Within r2SCAN, Rb2NaCmF6 [I4/m] is found to have a convex hull distance ΔE_hull of 40 meV/atom, a cohesive energy of 4.61 eV atom⁻¹, a mass density of 5.09 g/cm^3, a total magnetization of 7 μB per formula unit and an E_form (SOC) of -3.433 eV atom⁻¹.

Fr2LiPuI6 [Fm-3m] was studied in r2SCAN+rVV10 shifted to the HSE06 gap, where its zero-frequency electronic refractive index equals 1.88, its optical permittivity ε_opt equals 3.52, its refractive index at 589 nm equals 1.92, its Abbe value equals 27, its E_onset (direct absorption, α = 1/μm) equals 3.42 eV and its calculated absorption threshold measured from the band-gap energy equals 0.50 eV.

Within r2SCAN, KBC9N3F5 [P21/c] is found to have an electric field gradient V_zz at K of 0.89 ×10²¹ V/m², a quadrupole asymmetry parameter for potassium of 0.22, a magnitude of the K quadrupole coupling constant of 1.30 MHz, a highest zero-field quadrupole resonance frequency of the K nuclei of 0.655 MHz, an electric field gradient V_zz at B of -0.62 ×10²¹ V/m² and a quadrupole asymmetry parameter for boron of 0.07.

In on Zn's site in ZnIn2TeSe3 [P1] (in the growth that favours it most) was studied in r2SCAN+rVV10 with HSE06 band edges, where its midgap formation energy equals -0.06 eV.